Crystal & Symmetry & System & Method & Result \\
\hline
SnGeTe2 & R-3m & - & HSE06 + spin-orbit coupling & undoped conductivity σ along lattice vector a divided by scattering time τ at 300 K 0.031 ×10¹⁸ per Ω m s; undoped conductivity σ along lattice vector a divided by scattering time τ at 600 K 0.80 ×10¹⁸ per Ω m s; undoped conductivity σ along lattice vector a divided by scattering time τ at 900 K 4.0 ×10¹⁸ per Ω m s; σ_c/τ (undoped, 300 K) 0.024 ×10¹⁸ per Ω m s; σ_c/τ (undoped, 600 K) 0.76 ×10¹⁸ per Ω m s; σ_c/τ (undoped, 900 K) 4.0 ×10¹⁸ per Ω m s \\
RuZr5N5 & C2/m & +3% uniaxial strain along [100] & r²SCAN & largest Ru–ligand distance in the first coordination shell 2.337 Å; average lateral strain -1.043 % \\
Nb2MnIr5 & Amm2 & - & r²SCAN + spin-orbit coupling & local orbital moment on Mn for spin quantisation along the c axis 0.087 μ_B; orbital magnetic moment of manganese with spins along the a axis 0.053 μ_B \\
Ir2RhY3 & Cmmm & - & r²SCAN & mean Bader effective charge Q_B of Y 1.67 e; mean Bader effective charge Q_B of Rh -1.42 e; mean Bader effective charge Q_B of Ir -1.79 e \\
PbZnCu2Se4 & I-4 & - & GGA-PBEsol & wavenumber of the lowest-lying optical phonon at the Brillouin zone centre (negative if imaginary) 55.71 cm-1 \\
Al3Pd & Cmcm & (112) face & r²SCAN & work function φ 4.31 eV \\
AlCuI2Br2 & C2 & - & r²SCAN+rVV10 & CBM effective mass 0.38 m0 \\
magnesium molybdate & C2/c & mobile holes (h⁺) & r²SCAN + spin-orbit coupling & thermopower at 300 K for a doping level of 1e+18 cm⁻³ 617 μV/K; thermopower at 300 K for a doping level of 1e+19 cm⁻³ 419 μV/K; thermopower at 300 K for a doping level of 1e+20 cm⁻³ 221 μV/K; thermopower at 300 K for a doping level of 1e+21 cm⁻³ 54 μV/K \\